Simulation summary

crystal  space group  method  remark  result
Y-Co-In compound Y$_3$Co$_2$In$_3$  P$\bar{6}$2m  HSE06  -  conventional cell volume (Z = 1) 173.2 Å³
Cr-Ag-Cu compound Cr$_2$AgCu  P4/mmm  PBEsol  -  unit cell volume (Z = 1) 53.23 Å³
EuCuSe$_2$O$_6$  C2/c  r2SCAN  -  volume of the conventional unit cell (40 atoms) 592.8 Å³; volume per atom 14.82 Å³
Nb-Pd compound Nb$_5$Pd  Cmmm  HSE06  -  conventional cell volume (Z = 2) 206.7 Å³; volume per atom 17.22 Å³
Sc2AlAs3  P-6m2  MACE-MPA-0 (machine-learned potential)  -  unit cell volume (6 atoms) 121.8 Å³; volume per atom 20.30 Å³
rubidium tin telluride RbSn$_3$Te$_4$  Cmmm  r2SCAN+rVV10  -  cell volume 538.9 Å³; number of formula units Z 2
rock-salt LaTe  Fm-3m  MS2  -  cell volume 265.5 Å³; number of atoms in the cell 8
InAlSb2  P-4m2  PET-OMAD-S (machine-learned potential)  -  unit-cell volume 253.8 Å³; number of atoms in the cell 8
Al$_3$GaIn$_2$Sb$_5$As  Cm  optB88-vdW  -  cell volume V (24 atoms) 750.5 Å³
Pt-Sn compound PtSn  Pnma  MACE-MPA-0 (machine-learned potential)  -  cell volume V 160.4 Å³; number of formula units Z 4; volume per atom 20.05 Å³
CaSb$_2$F$_{12}$  C2  SevenNet-l3i5+D3(BJ) (machine-learned potential)  -  conventional cell volume 453.3 Å³; number of atoms in the cell 30
lanthanum zinc silicide La$_3$Zn$_2$Si  P4/mmm  r2SCAN  -  unit cell volume (Z = 1) 157.5 Å³
titanium germanide Ti$_2$Ge  P$\bar{6}$2m  r2SCAN  -  unit cell volume 146.2 Å³; number of formula units Z 3
GaIn$_5$NP$_4$As  R3  r2SCAN  -  cell volume (hexagonal axes) 835.5 Å³; number of atoms in the cell 36
mercury tin selenide HgSnSe  P3m1  AM05  -  unit cell volume 80.92 Å³; number of atoms in the cell 3
cobalt nickel silicide CoNiSi$_4$  C2/m  LDA  -  volume of the unit cell (24 atoms) 298.7 Å³
zirconium hydride ZrH$_4$  Cmcm  LDA  -  conventional cell volume (20 atoms) 186.5 Å³
scandium gallium aluminum nitride ScGaAl$_2$N$_4$  P4mm  PBE  -  unit-cell volume 77.39 Å³; number of atoms in the cell 8
aluminum molybdenum oxide Al$_2$MoO$_6$  P$\bar{3}$1m  r2SCAN  -  cell volume V 83.56 Å³; number of formula units Z 1
AlInB2O6  R-3  AM05  -  unit cell volume (hexagonal axes, 30 atoms) 275.6 Å³
La-Ir-Ni compound La$_2$IrNi$_2$  Immm  r2SCAN+rVV10  -  volume of the conventional unit cell 193.7 Å³; number of formula units Z 2
Ga$_5$P$_4$As  I$\bar{4}$m2  MACE-MPA-0 (machine-learned potential)  -  volume of the conventional unit cell 428.3 Å³; number of atoms in the cell 20
GeBiSbTe4  I-4m2  PBE  -  unit-cell volume (Z = 2) 462.1 Å³
strontium lead niobium oxide Sr$_2$PbNbO$_6$  P4/mmm  MACE-MPA-0 (machine-learned potential)  -  unit cell volume (10 atoms) 153.9 Å³
magnesium mercury zinc telluride Mg$_2$HgZn$_3$Te$_6$  P3m1  HSE06  -  cell volume (Z = 1) 379.4 Å³; volume per atom 31.62 Å³
Ag$_2$TeS$_3$  Cc  r2SCAN+rVV10  -  unit-cell volume 541.7 Å³; number of formula units Z 4; volume per atom 22.57 Å³
Sr-Ag compound SrAg$_5$  P6/mmm  PET-OMat-S (machine-learned potential)  -  cell volume (6 atoms) 134.2 Å³
V-Pd-In compound V$_4$PdIn  Cmmm  PET-OMAD-S (machine-learned potential)  -  cell volume V (12 atoms) 173.4 Å³; volume per atom 14.45 Å³
Ti3VRh2Pt2  Fmmm  MACE-MPA-0 (machine-learned potential)  not the ground state  volume of the unit cell 479.6 Å³; number of atoms in the cell 32
calcite-type ZnCO$_3$  -  PBE+D3  -  unit-cell volume (hexagonal axes, Z = 6) 288.3 Å³
RhNi3Al4  Im-3m  LAK  -  cell volume V 200.7 Å³; number of atoms in the cell 16
titanium cobalt germanide TiCoGe  P6$_3$/mmc  LDA  -  cell volume (Z = 2) 76.21 Å³